First-principles data

compound & space group & theory & result \\
\hline
YLa3O & Pm-3m & SevenNet-l3i5 (machine-learned potential) & cell volume 140.8 Å³; number of atoms in the cell 5 \\
KFe3O6 & P6322 & r2SCAN+U & cell volume 290.6 Å³; number of atoms in the cell 20 \\
MgZn3Ag2F10 & Cm & r²SCAN & cell volume 407.8 Å³; number of formula units Z 2; volume per atom 12.74 Å³ \\
TaMo3CN & Cm & GGA-PBEsol & cell volume 148.3 Å³; number of formula units Z 2 \\
ordered ZnS0.5Se0.5 & P-4m2 & DFT-LDA & cell volume 79.77 Å³; number of atoms in the cell 4; volume per atom 19.94 Å³ \\
TiTaNb & P3m1 & r²SCAN & cell volume 53.22 Å³; number of atoms in the cell 3 \\
Pd8Pt2Zn & C2/m & r²SCAN & cell volume 325.8 Å³; number of formula units Z 2; volume per atom 14.81 Å³ \\
BeGaAsTe & I212121 & r2SCAN+rVV10 & cell volume 359.7 Å³; number of formula units Z 4 \\
Zr2Ir3Cd2 & R-3m & HSE & cell volume (hexagonal axes, 21 atoms) 394.4 Å³ \\
K2Pd2NpS4 & C2/m & r²SCAN & cell volume 422.3 Å³; number of atoms in the cell 18 \\
BaSc2Te4 & Cmcm & r2SCAN+rVV10 & cell volume 893.2 Å³; number of atoms in the cell 28; volume per atom 31.90 Å³ \\
Rb4KF5 & I4/m & r²SCAN & cell volume 433.6 Å³; number of formula units Z 2 \\
vacancy-ordered double perovskite Cs2GeCl6 & Fm-3m & HSE & cell volume 1156 Å³; number of formula units Z 4 \\
B27 titanium monosilicide & - & MACE-MPA-0 (a learned potential that was trained on PBE), at its own relaxed structure and not DFT's & cell volume (8 atoms) 117.8 Å³ \\
InGaAlSb3 & P3m1 & GGA-PBE & cell volume 192.3 Å³; number of atoms in the cell 6; volume per atom 32.05 Å³ \\
TiAl3-type TaGa3 & - & TPSS & cell volume (Z = 2) 124.6 Å³ \\
Ga2Al2SiO8 & Cm & SevenNet-0 (machine-learned potential) & cell volume (26 atoms) 268.9 Å³ \\
Ta8CuAuAlGa & P422 & GGA-PBEsol & cell volume (12 atoms) 200.8 Å³ \\
WVIr2 & P4/mmm & optB88-vdW & cell volume (Z = 1) 58.20 Å³; volume per atom 14.55 Å³ \\
Co3Zn2Sn & P-3m1 & r²SCAN & cell volume (6 atoms) 75.20 Å³; volume per atom 12.53 Å³ \\
KBiSn2O6 & R3 & LDA+U & cell volume (hexagonal axes) 396.5 Å³; number of atoms in the cell 30 \\
TaMoGe2Si2 & Amm2 & mBEEF & cell volume 173.6 Å³; number of formula units Z 2; volume per atom 14.47 Å³ \\
Ca2TiNbSe6 & P-3m1 & PET-OMAD-S (machine-learned potential) & cell volume 236.1 Å³; number of formula units Z 1; volume per atom 23.61 Å³ \\
Cu4MgO3 & C2/c & r²SCAN & cell volume (64 atoms) 782.7 Å³; volume per atom 12.23 Å³ \\
Ba2MgBi2 & Cmc21 & SevenNet-l3i5 (machine-learned potential) & cell volume (20 atoms) 845.2 Å³ \\
Sc4CuAgAu2 & R-3m & r²SCAN & cell volume (hexagonal axes) 453.8 Å³; number of atoms in the cell 24 \\
Al2H3F3 & R32 & r²SCAN & cell volume (hexagonal axes) 233.8 Å³; number of atoms in the cell 24 \\
La3Zn3Si2Ge & R32 & r²SCAN & cell volume (hexagonal axes, 27 atoms) 616.1 Å³ \\
NaAgYInI6 & R3 & r2SCAN+rVV10+SOC & cell volume (hexagonal axes, Z = 3) 1155 Å³ \\
NbVGe2Sb2 & P4mm & PET-OMat-S (machine-learned potential) & cell volume (6 atoms) 110.8 Å³ \\
Ba2MgB2O6 & R-3m & SOGGA & cell volume (hexagonal axes, 33 atoms) 398.8 Å³; volume per atom 12.09 Å³ \\
YMnPd & Imma & r²SCAN & cell volume (Z = 4) 229.6 Å³; volume per atom 19.13 Å³ \\